{"compound": "MgZnSc₂Al₂O₈", "space_group": "Imm2, no. 44", "method": "SevenNet-l3i5 (machine-learned potential)", "unit cell volume [Å³]": 307.9, "number of atoms in the cell": 28}
{"compound": "Ba₂P₇Cl", "space_group": "P2₁/m, no. 11", "method": "r2SCAN+rVV10", "unit cell volume [Å³]": 504.6, "number of atoms in the cell": 20}
{"compound": "La₂ScMg", "space_group": "Fm3̄m, no. 225", "method": "GGA-PBEsol", "conventional cell volume (Z = 4) [Å³]": 470.4}
{"compound": "SrMgPd₂Ge₂", "space_group": "P3̄m1, no. 164", "method": "r²SCAN", "volume of the unit cell [Å³]": 121.0, "number of atoms in the cell": 6}
{"compound": "hafnium silicate (HfSiO₄)", "space_group": "F4̄3m, no. 216", "method": "HSE", "cell volume V [Å³]": 546.4, "number of formula units Z": 4}
{"compound": "VAl₅", "space_group": "P6₃22, no. 182", "method": "DFT-LDA", "unit cell volume (12 atoms) [Å³]": 175.6}
{"compound": "Mg5Ag4", "space_group": "I4/mmm", "method": "r²SCAN", "volume of the conventional unit cell (Z = 2) [Å³]": 332.5}
{"compound": "Fe₂Co", "space_group": "R32, no. 155", "method": "MEAM (force field)", "cell volume V (hexagonal axes) [Å³]": 207.8, "number of atoms in the cell": 18}
{"compound": "Al4SiN2S", "space_group": "Fmm2", "method": "r²SCAN", "unit-cell volume (32 atoms) [Å³]": 482.1}
{"compound": "MnSi₂B₂O₈", "space_group": "P3̄, no. 147", "method": "r2SCAN+U", "volume of the conventional unit cell (Z = 1) [Å³]": 130.0}
{"compound": "RhPt₃Cu", "space_group": "P2₁/m, no. 11", "method": "r²SCAN", "cell volume V (Z = 2) [Å³]": 144.1}
{"compound": "Ca3AsClBr2", "space_group": "P4/mmm", "method": "MS2", "unit cell volume (Z = 1) [Å³]": 203.3}
{"compound": "Re₂N", "space_group": "P6₃/mmc, no. 194", "method": "r²SCAN", "unit cell volume [Å³]": 68.46, "number of formula units Z": 2}
{"compound": "zinc-blende SiGe", "space_group": "F-43m", "method": "PET-OMat-S (machine-learned potential)", "cell volume [Å³]": 175.6, "number of formula units Z": 4}
{"compound": "HfPtSe₄", "space_group": "P2/m, no. 10", "method": "MACE-MPA-0+D3(BJ) (machine-learned potential)", "cell volume [Å³]": 136.3, "number of atoms in the cell": 6}
{"compound": "La₂CuBi₄", "space_group": "P4̄m2, no. 115", "method": "r2SCAN+rVV10", "cell volume [Å³]": 206.7, "number of atoms in the cell": 7}
{"compound": "Ta₄FeCo", "space_group": "I422, no. 97", "method": "TM", "unit cell volume [Å³]": 183.5, "number of atoms in the cell": 12}
{"compound": "BaMn3O6", "space_group": "C2/m", "method": "r2SCAN+U", "conventional cell volume (Z = 4) [Å³]": 469.2}
{"compound": "YScO3", "space_group": "P63/mmc", "method": "r²SCAN", "volume of the conventional unit cell (Z = 2) [Å³]": 135.1}
{"compound": "beta-tin nitride", "method": "PET-OMAD-S (machine-learned potential)", "volume of the unit cell [Å³]": 232.3, "number of atoms in the cell": 14}
{"compound": "InSnTe₃", "space_group": "P2₁/m, no. 11", "method": "optB88-vdW", "unit cell volume (Z = 2) [Å³]": 323.5}
{"compound": "NaInS2", "space_group": "R-3m", "method": "r²SCAN", "conventional cell volume (hexagonal axes, Z = 3) [Å³]": 251.8, "volume per atom [Å³]": 20.98}
{"compound": "NiPtAl₄", "space_group": "R3̄m, no. 166", "method": "r²SCAN", "cell volume V (hexagonal axes, 18 atoms) [Å³]": 288.7}
{"compound": "Cs₂NaIrCl₆", "space_group": "Fm3̄m, no. 225", "method": "MACE-MPA-0+D3(BJ) (machine-learned potential)", "volume of the unit cell (40 atoms) [Å³]": 1096}
{"compound": "Cs₄IBr₃", "space_group": "Im3̄m, no. 229", "method": "MS2", "unit cell volume [Å³]": 688.5, "number of atoms in the cell": 16, "volume per atom [Å³]": 43.03}
{"compound": "KAgBr2", "space_group": "P-3m1", "method": "PET-OMat-S (machine-learned potential)", "volume of the unit cell (Z = 1) [Å³]": 122.0}
{"compound": "SrCo2Ga5", "space_group": "Immm", "method": "r²SCAN", "unit cell volume [Å³]": 277.6, "number of formula units Z": 2}
{"compound": "Lu₃PbC", "space_group": "Pm3̄m, no. 221", "method": "r²SCAN", "unit cell volume [Å³]": 107.3, "number of atoms in the cell": 5}
{"compound": "HfZrTi₂N₄", "space_group": "Pmm2, no. 25", "method": "GGA-PBEsol", "unit cell volume [Å³]": 83.74, "number of formula units Z": 1}
{"compound": "CsLaFe₄P₄", "space_group": "P4/mmm, no. 123", "method": "r²SCAN", "volume of the unit cell (Z = 1) [Å³]": 193.2}
{"compound": "Ta₂CBr₂", "space_group": "R3̄m, no. 166", "method": "r2SCAN+rVV10", "unit-cell volume (hexagonal axes) [Å³]": 278.7, "number of atoms in the cell": 15}
{"compound": "La3Bi2Ga3O12", "space_group": "Ia-3d", "method": "r2SCANh", "unit cell volume (160 atoms) [Å³]": 2326, "volume per atom [Å³]": 14.54}